DFT results

At the r²SCAN+D3(BJ)-ATM level, ordered Cu₂GeSe₀.₅S₀.₅Te₂ (space group Cm) shows a DOS near E_F (about ±0.4 eV) of 0.277 states/eV per atom and a mixing energy relative to Cu₂GeSeTe₂ and Cu₂GeSTe₂ in the Imm2 structure of 1.364 meV per atom. According to r2SCAN, Cu substituting for Mg (13-fold site) in Mg6CoSn2 (space group P-62m) (1 in 18) has a DOS near E_F (about ±0.4 eV) of 0.405 states/eV per atom.